First-principles data

With HSE06, we obtain for Li2InBS4 (I-4) a unit-cell volume of 299.4 Å³ and a number of atoms in the cell of 16.

With vdW-DF-cx, we obtain for aluminium oxide hydroxide (R3m) a unit-cell volume (hexagonal axes, Z = 3) of 94.68 Å³.

With PBE, we obtain for α-BaZn2As2 (Pnma) a unit-cell volume (Z = 4) of 474.8 Å³.

Calculations on Mg6SSe5 (C2/m) with r2SCAN yield a unit-cell volume (24 atoms) of 479.9 Å³.

Calculations on PbCoS2 (P4/nmm) with PBEsol yield a unit-cell volume of 147.8 Å³, a number of formula units Z of 2 and a volume per atom of 18.48 Å³.

With GAM, we obtain for Co3InN (Pm-3m) a unit-cell volume (5 atoms) of 58.11 Å³ and a volume per atom of 11.62 Å³.

Calculations on β-HgS (F-43m) with r²SCAN-L yield a unit-cell volume of 213.9 Å³ and a number of atoms in the cell of 8.

Calculations on MoPd2 (Immm) with TM yield a unit-cell volume of 88.21 Å³, a number of atoms in the cell of 6 and a volume per atom of 14.70 Å³.

With optB88-vdW, we obtain for greenockite (cadmium monosulfide) a unit-cell volume of 103.0 Å³ and a number of atoms in the cell of 4.

Calculations on rock-salt GeS (Fm-3m) with SCAN yield a unit-cell volume (Z = 4) of 156.0 Å³ and a volume per atom of 19.50 Å³.

Calculations on Ta2Nb2C3 (R-3m) with PBEsol yield a unit-cell volume (hexagonal axes, Z = 3) of 255.6 Å³ and a volume per atom of 12.17 Å³.

With r2SCAN, we obtain for K2MnCr2Se6 (C2/m) a unit-cell volume of 549.1 Å³ and a number of formula units Z of 2.

Calculations on B2 ScZn (Pm-3m) with r2SCAN yield a unit-cell volume of 36.94 Å³ and a number of atoms in the cell of 2.

Calculations on BaSrCo2O4 (I-4) with r²SCAN+U yield a unit-cell volume of 239.0 Å³ and a number of formula units Z of 2.

Calculations on TaBe8Sn7As16 (I-4) with r²SCANh yield a unit-cell volume of 1408 Å³ and a number of atoms in the cell of 64.

Calculations on C10H2Cl2O2S2 (P21/c) with r²SCAN+D3(BJ) yield a unit-cell volume (Z = 4) of 1002 Å³.

With r²SCAN+rVV10, we obtain for InSiPS2 (P21/c) a unit-cell volume (40 atoms) of 958.8 Å³ and a volume per atom of 23.97 Å³.

With r²SCAN+rVV10, we obtain for ZrNCl (R-3m) a unit-cell volume (hexagonal axes) of 311.4 Å³ and a number of formula units Z of 6.

Calculations on ordered In0.8Ga0.2Sb (Imm2) with r2SCAN yield a unit-cell volume (20 atoms) of 677.6 Å³ and a volume per atom of 33.88 Å³.

With HISS, we obtain for Ga5N2As2Sb (R3m) a unit-cell volume (hexagonal axes) of 559.2 Å³ and a number of formula units Z of 3.

Calculations on BaRh2SnAs (I4mm) with r2SCAN yield a unit-cell volume of 234.3 Å³ and a number of formula units Z of 2.

With BEEF-vdW, we obtain for Y4HfZrZn6 (C2/m) a unit-cell volume (24 atoms) of 512.6 Å³.

With r2SCAN, we obtain for ScRh3Ge2 (P63/mmc) a unit-cell volume (12 atoms) of 181.7 Å³ and a volume per atom of 15.14 Å³.

Calculations on GaIn4AsSb4 (R3m) with PET-OMat-S (machine-learned potential) yield a unit-cell volume (hexagonal axes) of 1021 Å³ and a number of atoms in the cell of 30.